Computed values

Compound, Space group, Case, Functional, Result
Sc4SeTe2, #166, -, GGA-PBEsol, electronic density of states near the Fermi level (within about 0.2 eV) 1.040 states/eV per atom
Ir2Ni, #164, -, r²SCAN, electronic density of states near the Fermi level (within about 0.2 eV) 1.195 states/eV per atom; Fermi-surface average of vF 4.204 10⁵ m/s
Al3CuFe2, #123, "uniaxial strain ∥ [110]: +1.5%, transverse dimensions constant", GGA-PBEsol, electronic density of states near the Fermi level (within about 0.2 eV) 0.790 states/eV per atom; spin polarization near the Fermi level -28.23 %; largest local spin magnetic moment μ_spin 0.187 μ_B; strain energy 2.700 meV atom⁻¹; tension-positive uniaxial stress 4.785 GPa
(11-20) MgTi5 surface, #187, slab thickness = 4.4 Å, LDA, electronic density of states near the Fermi level (within about 0.2 eV) 1.737 states/eV per atom